DFT results

- TiFePd2 [I4/mmm]: DFT-PBEsol volume of the unit cell (8 atoms) 110.9 Å³, volume per atom 13.86 Å³
- Tl2PdO2 [Cmc2_1, no. 36]: r2SCAN+D3(BJ)-ATM volume of the unit cell (Z = 4) 383.3 Å³